Task: estimate the DFT (PBEsol) result for scandium platinum boride (ScPt₃B) in P4mm, no. 99.
Answer: magnetic moment 0.00 μB per formula unit

Q: What does r2SCAN+U give for NiSnO3 in R-3?
A: The magnetic moment is 0.00 μB per formula unit.

Task: estimate the DFT (r2SCAN) result for YPaPt₄ intermetallic in I4mm, no. 107.
Answer: magnetic moment 0.00 μB per formula unit

Q: What does DFT (r2SCAN) give for FeO₄SiTl in P2₁3, no. 198?
A: The magnetic moment is 0.00 μB per formula unit.

Q: What does r2SCAN+rVV10 give for mercury cadmium tin antimonide (HgCdSn₂Sb₄) in I4̄, no. 82?
A: The magnetic moment is 0.00 μB per formula unit.

Task: estimate the hybrid DFT (HSE06) result for wurtzite beryllium telluride.
Answer: magnetic moment 0.00 μB per formula unit

Task: estimate the DFT (r2SCAN) result for Ta₆Mo₅Fe intermetallic in Immm, no. 71.
Answer: magnetic moment 0.00 μB per formula unit

Task: estimate the r2SCAN+U result for LiMnPO4 in Cc.
Answer: magnetic moment 0.00 μB per formula unit

Task: estimate the r2SCANh result for BeZnSi2P4 in I-4.
Answer: magnetic moment 0.00 μB per formula unit

Task: estimate the HSEsol result for sodium magnesium arsenide (NaMgAs) in Pnma, no. 62.
Answer: magnetic moment 0.00 μB per formula unit

Q: What does DFT (r2SCAN) give for rubidium cadmium arsenide (RbCd₄As₃) in R3̄m, no. 166?
A: The magnetic moment is 0.00 μB per formula unit.

Q: What does r2SCAN+rVV10 give for AlF₂NSeSi in Cc, no. 9?
A: The magnetic moment is 0.00 μB per formula unit.

Task: estimate the DFT (PBEsol) result for Ba2FeMoSe6 in I4/m (remark: doubtful; another spin order may be lower).
Answer: magnetic moment 1.86 μB per formula unit

Task: estimate the r2SCANh result for Cs2GeCl6 in Fm-3m.
Answer: magnetic moment 0.00 μB per formula unit

Task: estimate the DFT (r2SCAN) result for thorium zirconium arsenide (ThZrAs₂) in R3̄m, no. 166.
Answer: magnetic moment 0.00 μB per formula unit

Task: estimate the optB86b-vdW result for magnesium mercury bromide (MgHgBr₄) in R3̄m, no. 166.
Answer: magnetic moment 0.00 μB per formula unit

Task: estimate the DFT (r2SCAN) result for MnRu₂Li intermetallic in R3̄m, no. 166.
Answer: magnetic moment 0.00 μB per formula unit

Q: What does r2SCAN+rVV10 give for lithium selenogallate in Pna2₁, no. 33?
A: The magnetic moment is 0.00 μB per formula unit.

Q: What does DFT (r2SCAN) give for lanthanum niobium oxide (LaNb₃O₆) in P6₃22, no. 182?
A: The magnetic moment is 0.00 μB per formula unit.

Q: What does vdW-DF-cx give for cubic Laves phase Cr₂Nb?
A: The magnetic moment is 0.00 μB per formula unit.

Q: What does DFT (LDA) give for FeNi₅ intermetallic in P4/mmm, no. 123 (remark: another spin order may be lower)?
A: The magnetic moment is 5.39 μB per formula unit.

Task: estimate the DFT (r2SCAN) result for BiGe₂Mg₃Pt₃ in I4̄m2, no. 119.
Answer: magnetic moment 0.00 μB per formula unit

Q: What does DFT (r2SCAN) give for La3ScO6 in R-3?
A: The magnetic moment is 0.00 μB per formula unit.

Task: estimate the rev-vdW-DF2 result for molybdenum rhenium telluride (MoReTe₄) in P6̄m2, no. 187.
Answer: magnetic moment 0.37 μB per formula unit